Compound; Space group; Functional; Remark; Result
Ti₄Y₃O₁₂; Pnma; r2SCAN+U; -; volume of the unit cell (76 atoms) 872.5 Å³
BeNi₃; Pm3̄m; DFT (PBE); -; cell volume (4 atoms) 40.52 Å³
LaYGeBr2; R3m; r2SCAN meta-GGA; -; "volume of the unit cell (hexagonal axes) 485.7 Å³; number of atoms in the cell 15"
Sn₇Ge₃; I4/mmm; r2SCAN meta-GGA; -; "unit cell volume 514.2 Å³; number of formula units Z 2"
BeBaSbH; P3m1; PET-OMat-S (machine-learned potential); -; "volume of the unit cell 86.20 Å³; number of formula units Z 1"
ZnCdSe₂; Pmn2₁; Stillinger-Weber (force field); -; "unit cell volume 200.8 Å³; number of formula units Z 2"
Ga₃Pt₂Y; Cmmm; r2SCAN meta-GGA; -; unit cell volume (12 atoms) 209.5 Å³
Mn₈C₃N; C2/m; HSE06 hybrid DFT; doubtful; "unit cell volume (Z = 2) 268.0 Å³; volume per atom 11.17 Å³"